First-principles data

DFT-PBEsol run on Ge4 O1 S7 (space group P1, No. 1) finished: cell volume V = 269.2 Å³, number of formula units Z = 1
r2SCAN+rVV10 run on Sb5 Se8 (space group F-43m, No. 216) finished: cell volume V (52 atoms) = 1615 Å³